Calculated properties

[r²SCAN with spin–orbit coupling] rhombohedral InSe2Y [R-3m, #166], valence-band holes (remark: The undoped crystal's own electrons and holes change the coefficient by 10 μV/K or more up to 10¹⁸ per cm³ at 900 K, and the second set's often at heavier doping and lower temperature too. Those values hang on the gap, and on giving electrons and holes the same relaxation time. r2SCAN usually makes a gap too narrow. HSE06 gives these bands a gap of 1.15 eV): Seebeck coefficient at 900 K (doping 1e+18 per cm³) = 403 μV/K, Seebeck coefficient at 900 K (doping 1e+19 per cm³) = 272 μV/K, Seebeck coefficient at 900 K (doping 1e+20 per cm³) = 111 μV/K
[DFT-r2SCAN] rhombohedral Ru4TaZr3 [R-3m, #166]: interband ε2 (3 eV) = 22, interband ε2 (5 eV) = 15
[DFT-PBEsol] orthorhombic nickel germanide [Pnma, #62], +1.6% equibiaxial strain in (010), other strain components zero (remark: without LO-TO splitting): highest zone-center phonon = 264 cm⁻¹
[DFT-HSE06] 2H-molybdenum disulfide, (O_S + Ti_Mo) complex (remark: shallow levels aren't counted): highest stable charge = 0 e, lowest stable charge = -2 e
[DFT-r2SCAN] quartz-type germanium dioxide, (V_Ge + H_i) complex (remark: v_Ge–H_i can rearrange into a lower defect): transition level above valence band (0/-1) = 2.09 eV
[DFT-r2SCAN] tetragonal Ga2MgMnRh4(100) slab [P4/mmm, #123], terminated by MgRh2Ga over MnRh2Ga: work function = 4.37 eV
[DFT-r2SCAN] tetragonal FeIr6Mo [P4/mmm, #123]: states at the Fermi level = 0.58 per eV per atom
[DFT-r2SCAN] triclinic Cu4KO12P3 [P-1, #2]: effective density of valence states at 300 K = 1e+21 per cm³, distance to the next valence band of its spin = 0.00 eV, distance to the valence top of the other spin = 0.13 eV
[DFT-PBEsol] sinoite (disilicon dinitride oxide), Au_Si, sublattice concentration 1/16: net spin moment of the cell = 1 μB, largest spin moment on one atom = 0.225 μB
[r²SCAN, from the optical spectrum] monoclinic Sc6SeTe2 [C2/m, #12]: plasma energy of the free electrons = 2.16 eV
[MACE-MPA-0 (machine-learned potential)] tetragonal AsBiLaPdRh [P4/nmm, #129]: elastic constant C44 = 21.48 GPa, highest zone-centre vibration of the computed cell = 209.7 cm⁻¹, Poisson's ratio (Hill average) = 0.371, longitudinal speed of sound in a polycrystal = 3.584 km/s, transverse speed of sound in a polycrystal = 1.623 km/s, elastic Debye temperature = 194.5 K
[DD-RSH-CAM with spin-orbit coupling] orthorhombic Be2GaGeN5Si [C222, #21]: calculated band gap = 5.35 eV
[DFT-r2SCAN] tetragonal CuPt2Rh [P4/mmm, #123]: states at the Fermi level per eV per atom of its element (Rh 4d) = 1.21, states at the Fermi level per eV per atom of its element (Pt 5d) = 0.63, states at the Fermi level per eV per atom of its element (Cu 3d) = 0.28
[DFT-r2SCAN] Sr2ScTaO6 [C2/m]: density = 6.30 g/cm³
[BEEF-vdW] orthorhombic B2Fe3Mn [Fmm2, #42]: magnetic moment = 1.14 μB per atom
[DFT-r2SCAN] Sc6RuIn3 [P21/m]: nearest neighbours (Sc–Ru) = 2.65 Å, nearest neighbours (Sc–In) = 2.93 Å, nearest neighbours (Sc–Sc) = 3.08 Å
[r²SCAN+rVV10] trigonal ClInS [P3m1, #156]: calculated band gap = 2.36 eV
[MACE-MPA-0 (machine-learned potential)] hcp Ru [P63/mmc]: bulk modulus = 355 GPa; vs observed: bulk modulus = 320.8 GPa (298 K, isothermal)
[Stillinger-Weber (force field)] orthorhombic CdHg4Se2Te3 [Imm2, #44], biaxially strained by -1% in the (010) plane: lowest optical phonon at the zone centre (negative if imaginary) = 32.11 cm⁻¹
[r²SCAN+U] trigonal F9NiPb2Rb3 [P-3m1, #164]: mean Bader charge (Rb) = 0.91 e, mean Bader charge (Pb) = 1.58 e, mean Bader charge (Ni) = 1.49 e, mean Bader charge (F) = -0.82 e
[DFT-r2SCAN] cubic Ba4CuO12Sb3 [Im-3m, #229]: states at the Fermi level per eV per atom of its element (Ba 5d) = 0.001, states at the Fermi level per eV per atom of its element (Cu 3d) = 1.70, states at the Fermi level per eV per atom of its element (Sb 5s) = 0.029, states at the Fermi level per eV per atom of its element (Sb 5p) = 0.011, states at the Fermi level per eV per atom of its element (O 2p) = 0.024
[DFT-r2SCAN] rhombohedral Rh3Ti4 [R-3, #148]: nearest neighbours (Ti–Rh) = 2.67 Å, nearest neighbours (Ti–Ti) = 2.68 Å
[optB86b-vdW] rhombohedral Si3Te4 [R-3m, #166] (remark: doubtful): density of states within about 0.2 eV of the Fermi level = 0.436 states/eV per atom
[DFT-r2SCAN] rhombohedral Cu2RuSc4Zn [R-3m, #166]: interband ε2 (0.5 eV) = 93, interband ε2 (0.75 eV) = 35, interband ε2 (1 eV) = 16, interband ε2 (1.25 eV) = 8.9, interband ε2 (1.5 eV) = 8.2, interband ε2 (2 eV) = 12